Calculated properties

At the r2SCAN+D4 level, Cd2OF2 (P-4m2) shows a conventional cell volume (Z = 1) of 71.85 Å³ and a volume per atom of 14.37 Å³. At the DFT (PBE) level, the palladium silicide PdSi (P4/nmm, No. 129) shows a conventional cell volume of 58.20 Å³, a number of formula units Z of 2 and a volume per atom of 14.55 Å³. According to PET-OMat-S (machine-learned potential), the potassium titanium fluoride K2TiF6 (P-3m1, No. 164) has a conventional cell volume (9 atoms) of 140.1 Å³. According to DFT (PBEsol), Nb2ZrGeO8 (Pmm2, No. 25) has a conventional cell volume (12 atoms) of 127.7 Å³. At the r2SCAN+rVV10 level, Ru2TaIn (Fm-3m) shows a conventional cell volume (Z = 4) of 251.2 Å³. At the r2SCAN+SOC level, GaAl2P2Sb (Cm) shows a conventional cell volume (Z = 2) of 276.7 Å³. According to PET-MAD-S 1.6 (machine-learned potential), the Ag-Li compound Ag9Li (Pmmm, No. 47) has a conventional cell volume of 172.1 Å³, a number of atoms in the cell of 10 and a volume per atom of 17.21 Å³. At the DFT (PBE) level, the scandium vanadium ruthenium boride ScV2Ru5B2 (Cmmm, No. 65) shows a conventional cell volume of 509.2 Å³ and a number of formula units Z of 4. According to r2SCAN meta-GGA, the platinum indium antimonide Pt2InSb (P-6m2, No. 187) has a conventional cell volume (Z = 1) of 81.56 Å³. At the DFT (PBEsol) level, the Ta-Bi compound Ta5Bi (Cmmm, No. 65) shows a conventional cell volume (Z = 2) of 222.8 Å³. According to DFT-LDA, the iron indium gallium boride Fe6InGaB (P-6, No. 174) has a conventional cell volume of 102.5 Å³, a number of atoms in the cell of 9 and a volume per atom of 11.39 Å³. At the PET-OMat-S (machine-learned potential) level, L10 PtZn shows a conventional cell volume (2 atoms) of 29.24 Å³. According to DFT (PBEsol), Hg3Mn4S3Te4 (R3m, No. 160) has a conventional cell volume (hexagonal axes, Z = 3) of 1166 Å³. According to MACE-MPA-0 (machine-learned potential), the yttrium carbide YC2 (Cmmm, No. 65) (remark: doubtful: the cells may differ in a second way, such as a distortion that only some of them made, so their differences needn't come from the stated change) has a conventional cell volume (6 atoms) of 64.99 Å³. At the r2SCAN+D3(BJ) level, MgAgGaS3 (Cm) shows a conventional cell volume of 259.3 Å³ and a number of formula units Z of 2. At the r2SCAN meta-GGA level, the cesium magnesium cadmium arsenide CsMg2Cd2As3 (Pmmm, No. 47) shows a conventional cell volume (8 atoms) of 219.8 Å³. According to DFT (PBEsol), Ca2MnFeSi2 (P-4m2) has a conventional cell volume (Z = 1) of 112.4 Å³. According to r2SCAN meta-GGA, the potassium lithium scandium antimonide K2LiScSb2 (Ibam, No. 72) has a conventional cell volume of 781.7 Å³ and a number of formula units Z of 4. According to r2SCAN+U, the sodium nickel oxide Na2NiO2 (Cmc2_1, No. 36) has a conventional cell volume (20 atoms) of 232.2 Å³. At the GFN1-xTB (tight binding) level, diamond-cubic Ge (Fd-3m, No. 227) shows a conventional cell volume of 195.0 Å³, a number of atoms in the cell of 8 and a volume per atom of 24.38 Å³. At the r2SCAN meta-GGA level, lautite (CuAsS) (Pnma) shows a conventional cell volume (Z = 4) of 231.3 Å³ and a volume per atom of 19.27 Å³. At the MACE-MPA-0 (machine-learned potential) level, the magnesium cadmium zinc oxide MgCdZn2O4 (P3m1, No. 156) shows a conventional cell volume of 107.2 Å³ and a number of formula units Z of 1. At the DFT (PBEsol) level, HgSbP (P3m1, No. 156) shows a conventional cell volume of 68.82 Å³, a number of formula units Z of 1 and a volume per atom of 22.94 Å³. At the r2SCAN meta-GGA level, Be3AsN (Pm-3m, No. 221) shows a conventional cell volume of 46.90 Å³ and a number of atoms in the cell of 5.